CdSrBaF6 (space group Imm2, No. 44); DFT-r2SCAN; conventional cell volume (Z = 2) 291.6 Å³